DFT-PBE run on TaNb3N4 (Pmm2) finished: unit cell volume = 88.18 Å³, number of atoms in the cell = 8
DFT-r2SCAN run on Tm₃Cu₄Si₄ (#71) finished: unit cell volume = 354.0 Å³, number of formula units Z = 2, volume per atom = 16.09 Å³
DFT-r2SCAN run on CdZnHg2STe3 (Amm2) finished: volume of the unit cell = 497.2 Å³, number of atoms in the cell = 16, volume per atom = 31.07 Å³
DFT-PBE run on TmPrFe₁₀ (#47) finished: unit cell volume = 173.5 Å³, number of formula units Z = 1
PET-OMat-S (machine-learned potential) run on tetragonal LaC₂ (#139) finished: cell volume V (Z = 2) = 102.6 Å³, volume per atom = 17.10 Å³
PBE+U run on MgCo₂F₈ (#97) finished: volume of the conventional unit cell (Z = 2) = 360.8 Å³
DFT-PBEsol run on SnHfTi2O8 (P3m1) finished: volume of the conventional unit cell = 320.6 Å³, number of formula units Z = 1
DFT-PBEsol run on Y₈FeSb₃Te₄ (#166) finished: unit cell volume (hexagonal axes, 48 atoms) = 1333 Å³, volume per atom = 27.77 Å³